Calculations on Mg2ScWS3O3 in P1 with r2SCAN+D3(BJ)-ATM yield a volume of 15.6 Å³ per atom.

With r2SCAN+rVV10 with HSE06 band edges, we obtain for v_Au in monoclinic rubidium tetrabromoaurate(III) in P2_1/c a 0–0 transition energy for hole capture starting from charge state 0 of 1.41 eV and a classical energy barrier for hole capture by multiphonon emission at charge 0 of 0.00 eV.

Calculations on orthorhombic SrCuCrS3 in Cmcm (spiral magnetic structure, 120° turn angle) with DFT-PBEsol yield a magnetic moment of 0.00 μB/atom.

With DFT (r2SCAN), we obtain for orthorhombic Fe3B4 in Immm a shear modulus of 163 GPa and an elastic modulus (E) of 405 GPa.

With DFT (r2SCAN), we obtain for the tetragonal BaPtGe3(100) surface in I4mm (top layer BaPtGe3, then BaPtGe3) a Ba surface-atom displacement along the outward normal, referenced to the slab center of 0.10 angstrom and a Pt surface-atom displacement along the outward normal, referenced to the slab center of -0.28 angstrom.

Calculations on Ba2Cu3O4F2 in I4/mmm (at 300 K) with DFT (r2SCAN) yield a 3rd-order/2nd-order force ratio in percent for thermal displacements with classical statistics of 21, a 4ph percentage of the scattering rate of heat-carrying modes of 16 and a percentage contribution of tunneling to thermal conductivity of 20.

Calculations on monoclinic Na2Ba5Br12 in C2/m with r2SCAN+rVV10 yield a zz component of the Na electric-field-gradient tensor in its principal axis system of -0.26 ×10²¹ V/m², a η of the EFG at Na of 0.62, a Na quadrupolar coupling magnitude of 0.648 MHz and a highest nuclear quadrupole resonance frequency of sodium of 0.344 MHz.

With DFT (r2SCAN), we obtain for Ga5P4Sb in R3m (at 1.5 GPa) a lowest q = 0 optical phonon frequency ν_opt (minus sign if imaginary) of 42.89 cm-1.

Calculations on monoclinic Li3Mn2ScSe6 in C2/m with DFT (r2SCAN) yield a volume of 19.5 Å³ per atom.

With DFT (r2SCAN), we obtain for orthorhombic Lu3RuO7 in Amm2 a vib. free energy (50 K) of 61 meV/atom, a vib. free energy (100 K) of 59 meV/atom, a vib. free energy (200 K) of 48 meV/atom, a vib. free energy (298 K) of 30 meV/atom, a vib. free energy (600 K) of -65 meV/atom and a vib. free energy (1000 K) of -246 meV/atom.

Calculations on monoclinic Zr2Ti3Ge4 in P2_1/c with r2SCAN+SOC yield a D(E) averaged from about 0.4 eV below to about 0.4 eV above EF of 0.587 states/eV per atom.

Calculations on tetragonal ZrNbSi2Bi2 in P4mm (uniaxial strain ε = -2.4% along [001]) with PBEsol+DMFT yield a maximum long-time d-shell magnetic moment in the paramagnetic phase of 0.081 Bohr magnetons, a largest unscreened (instantaneous) d-shell local moment of 1.739 Bohr magnetons and a quasiparticle mass renormalisation of 1.041.

Calculations on H_i in rhombohedral sodium metathioborate in R-3c (under the most favorable growth conditions for the defect) with r2SCAN with HSE06 band edges yield a formation energy at the VBM for charge state +1 of -0.01 eV and a formation energy at the VBM for charge state -1 of 3.00 eV.

With r2SCAN + spin-orbit coupling, we obtain for holes in MgNb2O6 in P42/mnm a S at carrier concentration 1e+18 cm⁻³ and T = 900 K of 720 μV K⁻¹, a S at carrier concentration 1e+19 cm⁻³ and T = 900 K of 522 μV K⁻¹, a S at carrier concentration 1e+20 cm⁻³ and T = 900 K of 325 μV K⁻¹ and a S at carrier concentration 1e+21 cm⁻³ and T = 900 K of 145 μV K⁻¹.

With r2SCAN+D3, we obtain for monoclinic lead(II) chromate (remark: D3 may have made this false) a formation enthalpy of -1.79 eV/atom. As measured, it has a formation enthalpy of -930.9 kJ/mol (298.15 K).

Calculations on orthorhombic LaMg3Ga2 in Immm with DFT (r2SCAN) yield a real permittivity ε′ at 633 nm of 0.73 and an optical dielectric constant (imaginary part, 633 nm) of 30.

Calculations on amorphous (In2O3)0.496(SnO2)0.45(Ga2O3)0.054 with r2SCAN with HSE06's shift (remark: a learned potential made the glass) yield a real part of the refractive index at 633 nm of 2.112.

Calculations on triclinic Hf7ZrO16 in P1 with DFT (r2SCAN) (remark: without LO-TO splitting) yield an ω_max(Γ) of 739 cm-1.

With DFT (r2SCAN), we obtain for HfTi2Ni3PdAs4 in Pm a bulk modulus B of 148 GPa.

With DFT (r2SCAN), we obtain for hexagonal NbCoIr in P6_3/mmc (remark: metallic, and in good metals electrons carry most of the heat) a K/G of 2.16, a vl of 5.56 km s⁻¹, a transverse speed of sound of 2.97 km s⁻¹, an average speed of sound of 3.32 km s⁻¹, a TD of 410 K and an amorphous limit of the lattice thermal conductivity of 1.1 W/(m·K).

Calculations on monoclinic Rb3Ac2PuS6 in C2/m with r2SCAN+rVV10 shifted to the HSE06 gap yield a refractive index extrapolated to infinite wavelength of 1.99, a high-frequency dielectric constant of 3.96, an index of refraction n for 589 nm light of 2.04, a static electronic birefringence of 0.097, a birefringence Δn at 589 nm of 0.113 and a reciprocal dispersive power of 25.

Calculations on Pd8AuBi2 in C2/m with DFT (r2SCAN) yield a formation enthalpy of -0.18 eV/atom.

With DFT (r2SCAN), we obtain for FeCo3 in Fm-3m a plasma frequency ωp of 8.04 eV, a Fermi velocity vF (rms) of 5.67 ×10⁵ m/s, a ρ0λ product of 5.52 ×10⁻¹⁶ Ω m² and a spin polarization of the current of 43 %.

Calculations on tetragonal Ta2Co2GaSb in I-42d (300 K) with DFT (r2SCAN) yield a 3rd-order/2nd-order force ratio in percent for thermal displacements with classical statistics of 11, a 4ph percentage of the scattering rate of heat-carrying modes of 2 and a percentage contribution of tunneling to thermal conductivity of 1.

Calculations on cubic TiCoCuIr in F-43m with DFT (LDA) yield a magnetic moment of 0.23 μB/atom.

Calculations on Ge_As in cubic boron monoarsenide (under the most favorable growth conditions for the defect) with r2SCAN with HSE06 band edges yield a formation energy at the VBM for charge state 0 of 1.73 eV and a formation energy at the VBM for charge state -1 of 1.80 eV.

With DFT (r2SCAN), we obtain for rhombohedral V3Fe3Al2 in R3m a volume of 12.1 Å³ per atom.

With DD-RSH-CAM, we obtain for trigonal SiNF in P-3m1 an offset of the lowest direct gap above the band gap calculated with DD-RSH-CAM of 0.25 eV.

Calculations on Ir_Ti in amorphous Ti33.33O66.67 (at.%) (site-averaged) with hybrid DFT (HSE06) (remark: this method failed its lab check; a learned potential made the glass) yield a triple acceptor level (2−/3−) above Ev of 3.56 eV, a triple acceptor level (2−/3−) below Ec of 0.69 eV, a transition level (−/3−) above Ev of 3.56 eV and a transition level (−/3−) below Ec of 0.68 eV.

Calculations on the tetragonal AgAlSe2(110)/tetragonal AgInS2(110) interface, lattice match 3 with r2SCAN+rVV10 with dielectric-dependent hybrid r2SCAN band edges (remark: this method missed its lab check) yield a valence band offset (AgAlSe2 relative to AgInS2) of 0.05 eV and a conduction band offset (AgAlSe2 relative to AgInS2) of 1.08 eV.

With DFT (r2SCAN), we obtain for rhombohedral CaMg2Ag4Zn in R-3m a reflectance at 450 nm of 69 %, a reflectance at 550 nm of 70 %, a reflectance at 633 nm of 80 % and a reflectance at 650 nm of 80 %.

With DFT (r2SCAN), we obtain for the 99Ru Mössbauer spectrum of RuPdPt6 in P4/mmm a Ru Mössbauer shift δ (w.r.t. Ru metal) of -0.39 mm/s, an electric quadrupole interaction parameter eQV_zz for ruthenium of 0.11 mm/s, a zz component of the Ru electric-field-gradient tensor in its principal axis system of 1.43 ×10²¹ V/m² and a η of the EFG at Ru of 0.52.